DFT (r2SCAN) predicts that orthorhombic V2MnB2 (space group Immm) has a volume of the unit cell (10 atoms) of 95.50 Å³ and a volume per atom of 9.550 Å³.

DFT (r2SCAN) predicts that Cd3SnS2Te2 (space group P4/mmm) has a volume of the unit cell of 203.8 Å³ and a number of atoms in the cell of 8.